With r2SCAN, we obtain for TiFeCoSn in F-43m a Fe spin moment magnitude (with SOC) of 1.78 μ_B and a Co spin moment magnitude (with SOC) of 1.29 μ_B.
With r2SCAN+rVV10, we obtain for Pca21 HfO2(110) on Pm-3m RuAl(110) (remark: this method missed its lab check) a bulk static dielectric constant of the film material along the film normal of 20.6 and a bulk electronic dielectric constant of the film material normal to the interface of 4.78.
With HSE06, we obtain for RbVN2 in Fd-3m a calculated minimum direct band gap of 1.303 eV, an arithmetic mean of the Voigt and Reuss shear moduli of 44.28 GPa, a modulus of elasticity (Hill average) of 118.2 GPa, an elastic stiffness constant C11 of 156.5 GPa, an elastic stiffness constant C12 of 101.0 GPa and an elastic stiffness constant C44 of 60.50 GPa.
Calculations on a-Si₀.₉₃Zr₀.₀₇O₁.₄₅₅N₀.₃₆₄ with r2SCAN+rVV10 (remark: a learned potential made the glass; the cells have voids) yield a Cahill-Pohl lower limit to the thermal conductivity at 300 K of 1.2 W/m-K, a glass-limit thermal conductivity from Cahill's formula for T ≫ Θ_D of 1.4 W/m-K, a longitudinal speed of sound of 6.74 km s⁻¹ and a shear wave speed of 3.91 km s⁻¹.
With r2SCAN+rVV10, we obtain for P-3m1 BaMg2Bi2(10-11) on P31c Si3N4(10-10) a separation work of 1.92 J m⁻², a minimum interfacial distance of 2.05 Å and an interface dipole of -0.128 eV.
Calculations on Cr₂MoO₆ in P4₂/mnm, #136 with r2SCAN+U yield a critical temperature for antiferromagnetic order of 67 K, a MFA critical temperature T_c of 88 K, a Curie–Weiss temperature of 2.4 K, a width of the magnon spectrum of 26 meV and a maximum magnon velocity of 4.0 km s⁻¹.
With r2SCAN+rVV10, we obtain for BaPd₂SnBi in P2₁/m, #11 an interband imaginary permittivity ε″ at 0.5 eV of 53, an interband imaginary permittivity ε″ at 0.75 eV of 38, an interband imaginary permittivity ε″ at 1 eV of 31, an interband imaginary permittivity ε″ at 1.25 eV of 26, an interband imaginary permittivity ε″ at 1.5 eV of 19 and an interband imaginary permittivity ε″ at 2 eV of 12.
With r2SCAN + spin-orbit coupling, we obtain for conduction-band electrons in CaMoN₃ in C2/m, #12 (remark: The undoped crystal's own electrons and holes change the coefficient by 10 μV/K or more up to 10¹⁹ per cm³ at 900 K, and the second set's often at heavier doping and lower temperature too. Those values hang on the gap, and on giving electrons and holes the same relaxation time. r2SCAN usually makes a gap too narrow. HSE06 gives these bands a gap of 1.73 eV) a (PF/τ)_max (300 K) of 25 ×10¹⁰ W/(m K² s), a (PF/τ)_max (600 K) of 35 ×10¹⁰ W/(m K² s) and a (PF/τ)_max (900 K) of 36 ×10¹⁰ W/(m K² s).